Calculated properties

[r2SCAN] hexagonal TbNi4B [P6/mmm, no. 191]: average atomic basin volume of terbium from Bader analysis = 15.3 Å^3, average atomic basin volume of nickel from Bader analysis = 12.5 Å^3, average atomic basin volume of boron from Bader analysis = 7.7 Å^3
[r²SCAN+rVV10] Tl2H2Se [C2/m]: average atomic basin volume of thallium from Bader analysis = 38.7 Å^3, average atomic basin volume of hydrogen from Bader analysis = 10.5 Å^3, average atomic basin volume of selenium from Bader analysis = 31.4 Å^3
[r2SCAN] tetragonal Fr3OsF7 [P4/mbm, no. 127]: average atomic basin volume of francium from Bader analysis = 39.2 Å^3, average atomic basin volume of osmium from Bader analysis = 11.7 Å^3, average atomic basin volume of fluorine from Bader analysis = 15.9 Å^3
[r²SCAN+rVV10] LiAgCaI4 [Imma]: average atomic basin volume of lithium from Bader analysis = 4.3 Å^3, average atomic basin volume of silver from Bader analysis = 25.8 Å^3, average atomic basin volume of calcium from Bader analysis = 14.5 Å^3, average atomic basin volume of iodine from Bader analysis = 49.4 Å^3
[r2SCAN] monoclinic Y4CoIr [C2/c, no. 15]: average atomic basin volume of yttrium from Bader analysis = 19.9 Å^3, average atomic basin volume of cobalt from Bader analysis = 28.7 Å^3, average atomic basin volume of iridium from Bader analysis = 40.9 Å^3
[r2SCAN] TaW3Mo8 [Cmmm]: average atomic basin volume of tantalum from Bader analysis = 14.9 Å^3, average atomic basin volume of tungsten from Bader analysis = 16.5 Å^3, average atomic basin volume of molybdenum from Bader analysis = 15.8 Å^3
[r²SCAN+rVV10] Sc5Sb4Te [I4/m]: average atomic basin volume of scandium from Bader analysis = 12.2 Å^3, average atomic basin volume of antimony from Bader analysis = 38.2 Å^3, average atomic basin volume of tellurium from Bader analysis = 37.5 Å^3
[r2SCAN] tetragonal Hf2Cd [I4/mmm, no. 139]: average atomic basin volume of hafnium from Bader analysis = 19.7 Å^3, average atomic basin volume of cadmium from Bader analysis = 24.6 Å^3